{"compound": "hexagonal tin sulfide (Sn2S)", "space_group": "P63/mmc", "method": "PET-MAD-S 1.6 (machine-learned potential)", "unit cell volume [Å³]": 148.3, "number of formula units Z": 2, "volume per atom [Å³]": 24.72}